Computed values

Sc2SbAs (R-3m) by r²SCAN -> unit cell volume (hexagonal axes, 12 atoms) 275.4 Å³, volume per atom 22.95 Å³
La2CoO4 (P42/ncm) by r2SCAN+U -> unit cell volume 390.6 Å³, number of atoms in the cell 28, volume per atom 13.95 Å³
monoclinic FeNbV2O8 (iron niobium vanadium oxide) (Cm, #8) by r2SCAN+U -> unit cell volume 293.5 Å³, number of atoms in the cell 24
antiperovskite Mg3NAs (Pm-3m) by r2SCAN+SOC -> unit cell volume 74.29 Å³, number of formula units Z 1
CuGa3Bi2Te2 (P-4m2) by LDA -> unit cell volume (Z = 1) 225.5 Å³
tetragonal HfZrGe2O8 (I-4m2, #119) by GGA-PBE -> unit cell volume 287.9 Å³, number of formula units Z 2, volume per atom 12.00 Å³
trigonal CsFeMo2O8 (cesium iron molybdenum oxide) (P-3m1, #164) by GGA-PBEsol -> unit cell volume (Z = 1) 223.4 Å³
Pd2AuGaO5 (P21/m) by r2SCAN+rVV10 -> unit cell volume (18 atoms) 224.6 Å³, volume per atom 12.48 Å³
cubic MgS (magnesium sulfide) (F-43m, #216) by GGA-PBE -> unit cell volume 184.9 Å³, number of formula units Z 4
tetragonal NaAuSe (sodium gold selenide) (P4/nmm, #129) by LAK (remark: doubtful: the cell isn't fully relaxed) -> unit cell volume (Z = 2) 134.3 Å³
delta-Pd2Al3 by r²SCAN -> unit cell volume 79.50 Å³, number of atoms in the cell 5
alpha-AlF3 (R-3c, #167) by GGA-PBEsol -> unit cell volume (hexagonal axes, 24 atoms) 265.0 Å³, volume per atom 11.04 Å³
Ga2PAs (P-4m2) by r²SCAN -> unit cell volume 171.8 Å³, number of atoms in the cell 8
rhombohedral InTiS2 (indium titanium sulfide) (R-3m, #166) by r²SCAN -> unit cell volume (hexagonal axes, Z = 3) 256.3 Å³
tetragonal Hf-Ru-Ni compound Hf2RuNi (P4/mmm, #123) by PET-OMat-S (machine-learned potential) -> unit cell volume 66.23 Å³, number of atoms in the cell 4
tetragonal Ca-Mn-Al compound CaMnAl6 (P4/mmm, #123) by GGA-PBEsol -> unit cell volume (Z = 1) 150.4 Å³
rhombohedral Li6TiSi (lithium titanium silicide) (R-3m, #166) by r²SCAN -> unit cell volume (hexagonal axes, Z = 6) 805.0 Å³
rhombohedral LiZrTe2 (lithium zirconium telluride) (R-3m, #166) by HSE -> unit cell volume (hexagonal axes) 297.8 Å³, number of atoms in the cell 12
cubic Ag4BrCl3 (Pm-3m, #221) by optB88-vdW -> unit cell volume 182.2 Å³, number of formula units Z 1
orthorhombic Ni-Cu-Al compound Ni2CuAl3 (Cmmm, #65) by mBEEF -> unit cell volume 143.7 Å³, number of atoms in the cell 12, volume per atom 11.98 Å³
C12H12ClNO3 (P-1) by r2SCAN+rVV10 -> unit cell volume 553.9 Å³, number of atoms in the cell 58
monoclinic K3FeTi7O17 (potassium iron titanium oxide) (Cm, #8) by PBE+U -> unit cell volume 738.1 Å³, number of formula units Z 2
tetragonal Li-Ba-Mg compound Li2BaMg2 (I4/mmm, #139) by GGA-PBE -> unit cell volume (10 atoms) 307.5 Å³
orthorhombic Hg8SeTe7 (Pmm2, #25) by r2SCAN+D4+SOC -> unit cell volume 542.9 Å³, number of formula units Z 1
monoclinic PbRuO3 (lead ruthenium oxide) (P21/m, #11) by HSE06+D3 -> unit cell volume 131.3 Å³, number of atoms in the cell 10
rhombohedral Sc3AlN4 (scandium aluminum nitride) (R-3m, #166) by r²SCAN -> unit cell volume (hexagonal axes, 24 atoms) 254.3 Å³
CdSe (P3221) by PBE+D3(BJ) -> unit cell volume 145.2 Å³, number of formula units Z 3
LaGaAl3 (Fmm2) by PET-OMat-S (machine-learned potential) -> unit cell volume 418.0 Å³, number of formula units Z 4
tetragonal SrAg2SnSi (strontium silver tin silicide) (I4mm, #107) by BLYP -> unit cell volume 250.4 Å³, number of formula units Z 2
rock-salt ScS by RPBE -> unit cell volume (8 atoms) 146.5 Å³, volume per atom 18.31 Å³
orthorhombic Lu3Sc3Al2N (lutetium scandium aluminum nitride) (Fmm2, #42) by HSE -> unit cell volume (Z = 4) 758.2 Å³, volume per atom 21.06 Å³
BaInAs (P63/mmc) by GGA-PBEsol -> unit cell volume 183.7 Å³, number of atoms in the cell 6, volume per atom 30.62 Å³